Simulation summary

Q: What does r²SCAN give for Y7Sn3C2 (I4/mmm, #139)?
A: The formation energy is -0.8 eV/atom.

Task: estimate the r2SCAN+U+rVV10 result for Mn2ZrF8·6H2O (C2/c, #15).
Answer: bulk modulus 49 GPa

Q: What does r2SCAN+rVV10 shifted to the HSE06 gap give for C7H5N3O (P21/c, #14)?
A: The onset of direct absorption at 1 per μm is 3.48 eV, the calculated onset above band gap is 0.00 eV, the onset of direct absorption at 10 per μm is 3.66 eV, the direct absorption at 589 nm is 0.00 per μm and the efficiency of an ideal solar cell 0.5 μm thick by direct absorption is 1.4 %.

Q: What does r²SCAN give for SrCu6Sn6 (Immm, #71)?
A: The states at the Fermi level per eV per atom of its element (Sr 4d) is 0.31, the states at the Fermi level per eV per atom of its element (Cu 3d) is 0.094, the states at the Fermi level per eV per atom of its element (Sn 5s) is 0.10 and the states at the Fermi level per eV per atom of its element (Sn 5p) is 0.33.

Task: estimate the HSE06 result for the Ru_Cd defect in sphalerite-type cadmium(II) telluride.
Answer: transition level above valence band (+2/+1) 0.16 eV, transition level below conduction band (+2/+1) 1.41 eV, transition level above valence band (+1/0) 0.58 eV, transition level below conduction band (+1/0) 0.99 eV, transition level above valence band (0/-1) 1.03 eV and transition level below conduction band (0/-1) 0.54 eV

Task: estimate the r²SCAN result for La4Ni2Au (Cc, #9).
Answer: mean Bader charge (La) 1.10 e, mean Bader charge (Ni) -1.42 e and mean Bader charge (Au) -1.59 e

Q: What does r²SCAN give for CaVO2(PO4) (P21/c, #14)?
A: The energy above hull is 0.0 meV/atom, the cohesive energy is 5.82 eV/atom and the density is 3.41 g/cm³.

Task: estimate the PET-MAD-S 1.6 (machine-learned potential) result for BaZnSi3 (I-4m2).
Answer: lowest optical phonon at the zone centre (negative if imaginary) 113.1 cm⁻¹

Q: What does HSE06 give for C8H20N2O2Sn (Aea2)?
A: The calculated least direct gap is 4.88 eV, the calculated band gap with spin-orbit coupling is 4.60 eV and the calculated least direct gap with spin-orbit coupling is 4.87 eV.

Q: What does HSE06+SOC give for Y2ScIn3Te6 (C2/m, #12)?
A: The undoped Seebeck coefficient (300 K) is -1 μV/K, the undoped Seebeck coefficient (600 K) is 10 μV/K and the undoped Seebeck coefficient (900 K) is 19 μV/K.

Q: What does an optimally tuned hybrid (PBE-based) give for BaCdSiSe4 (Ama2, #40)?
A: The tuned share of exact exchange at short range is 36.5 % and the spread of the Wannier function that it's tuned on is 2.72 Å².

Q: What does SCAN+rVV10 give for the In_Ga defect in GaAl3PAs3 (Pmm2, #25) (site fraction 1/4) (remark: doubtful: it includes the strain energy of another functional's geometry)?
A: The substitution energy is 0.2 eV.

Task: estimate the r²SCAN result for an In2Ti5N3(01-15) slab (R-3m, #166).
Answer: surface energy 1.6 J/m2

Task: estimate the HSE06+SOC result for the Mg0.4375Hg0.5625Te/CdTe0.875Se0.125 heterojunction (substrate: CdTe(001)).
Answer: electron barrier from the first layer into the second 0.145 eV, hole barrier from the first layer into the second 0.029 eV, calculated first layer's gap 0.968 eV and calculated second layer's gap 1.141 eV

Q: What does r2SCAN+D3(BJ)-ATM give for lutetium orthoaluminate (LuAlO3) (Imma, #74)?
A: The static dielectric constant is 27.
When LuAlO3 (hexagonal) is measured, the static permittivity is 10 (film, accumulation capacitance).

Task: estimate the PBEsol result for Pt4Mg3In5 (P-43m, #215).
Answer: volume 21 Å³/atom

Q: What does r2SCAN+rVV10 give for Na3CrTi2Te6 (C2/m, #12)?
A: The magnetic moment is 0.4 μB/atom.

Q: What does r²SCAN give for Ta3CrRu4 (Im-3m, #229) (lattice fixed to that of V3CrRu4)?
A: The density of states within about 0.2 eV of the Fermi level is 0.541 states/eV per atom, the spin polarisation near the Fermi level is 49.40 % and the largest spin moment on one atom is 3.158 μB.

Task: estimate the rigid-ion Morse (force field) result for Ba2TiSnO6 (Fm-3m) (-2.25% biaxial strain in the (001) plane).
Answer: volume 13 Å³/atom

Task: estimate the r2SCAN+rVV10 and r2SCAN result for Ge2TeSe (Pmc21, #26).
Answer: mean electronic permittivity 37.27

Q: What does r2SCAN+rVV10 give for C16H16Np (P21/c, #14)?
A: The energy above hull is 167 meV/atom, the cohesive energy is 5.05 eV/atom, the density is 2.41 g/cm³ and the formation energy with spin-orbit coupling is -0.030 eV/atom.

Q: What does r2SCAN+rVV10 give for La3ScTe4 (Cmmm)?
A: The field gradient Vzz (Sc) is -0.12 ×10²¹ V/m², the field gradient's asymmetry (Sc) is 0.16, the quadrupole coupling size (Sc) is 0.629 MHz and the highest NQR line (Sc) is 0.134 MHz.

Task: estimate the r2SCAN with HSE06 band edges result for the Cu_i defect in molybdic oxide (MoO3) (Pna21, #33) (remark: further charges may be stable).
Answer: zero phonon line (hole capture at charge +2) 1.67 eV, relaxation energy (hole capture at charge +2) 1.32 eV, mean phonon energy (hole capture at charge +2) 62 meV, lower bound on the Huang Rhys factor (hole capture at charge +2) 21.5 and classical barrier to nonradiative capture (hole capture at charge +2) 0.02 eV

Q: What does r2SCAN+rVV10 with HSE06 band edges give for Fe on Hf's site in Hf3ZrS8 (R-3m)?
A: The zero phonon line (electron capture at charge +1) is 1.32 eV, the relaxation energy (electron capture at charge +1) is 0.28 eV, the mean phonon energy (electron capture at charge +1) is 33 meV, the lower bound on the Huang Rhys factor (electron capture at charge +1) is 8.4, the classical barrier to nonradiative capture (electron capture at charge +1) is 0.95 eV and the emission peak if radiative (electron capture at charge +1) is 1.04 eV.